First-principles data

With GGA-PBEsol, we obtain for Y$_3$FeC in Cmcm a total magnetic moment of 0.00 μB/formula unit.
With HSE06, we obtain for Cu$_2$Mn$_2$TeO$_6$ in C2/m (remark: not the ground state) a net magnetic moment of 8.00 μB per formula unit.
Calculations on TiNbCl6 in Fdd2 with GGA-PBE yield a net moment per formula unit of 3.00 μB.
Calculations on CsScMnBr$_6$ in P312 with HSE06 (remark: another spin order may be lower) yield a total magnetization of 5.00 μB per formula unit.
With r2SCANh, we obtain for β-sodium ferrite a net moment per formula unit of 0.00 μB.
With GGA-PBE, we obtain for CoZnTe$_2$ in R3m (remark: another spin order may be lower) a magnetic moment per formula unit of 1.64 μB.
Calculations on warwickite-type MgScO(BO$_3$) with r2SCAN+rVV10 yield a total spin moment per formula unit of 0.00 μB.
Calculations on Na$_2$CdNiCl$_6$ in R3 with r2SCAN+U yield a magnetic moment of 0.00 μB/formula unit.
With HSE06, we obtain for GdLuCo$_2$Si$_2$ in Imma (remark: another spin order may be lower) a net magnetic moment of 7.54 μB/formula unit.
With r²SCAN, we obtain for RbGa$_4$O(OH)$_3$F$_8$ in Cm a net moment of 0.00 μB/formula unit.
With r2SCAN+rVV10, we obtain for La8CN3 in C2/m a net moment of 1.91 μB/formula unit.
Calculations on CuCoTeO$_6$ in Pc with r2SCAN+U yield a total magnetic moment per formula unit of 0.00 μB.